Task: estimate the r²SCAN+rVV10 result for Tl2Pb3PaSe6 [C2/m].
Answer: enthalpy of formation -0.86 eV/atom

Q: What does DFT-LDA give for VFeGaC [P-3m1, trigonal]?
A: The enthalpy of formation is -0.38 eV/atom.

Q: What does r2SCAN meta-GGA give for Sr3Mg3N2Sb2 [Fmmm, orthorhombic]?
A: The enthalpy of formation is -0.87 eV/atom.

Task: estimate the r2SCAN meta-GGA result for HfNbMo4 [F-43m].
Answer: enthalpy of formation -0.06 eV/atom

Task: estimate the GGA-PBEsol result for Be2Hg3SSe4 [R3m, rhombohedral].
Answer: enthalpy of formation -0.31 eV/atom

Q: What does r2SCAN meta-GGA give for ScHfZn4 [Pmmm, orthorhombic]?
A: The enthalpy of formation is -0.34 eV/atom.

Q: What does r2SCAN meta-GGA give for CaTiIr2Al [I-4m2]?
A: The enthalpy of formation is -0.84 eV/atom.

Q: What does r2SCAN meta-GGA give for Bi3IrO7 [Cmcm, orthorhombic]?
A: The enthalpy of formation is -1.14 eV/atom.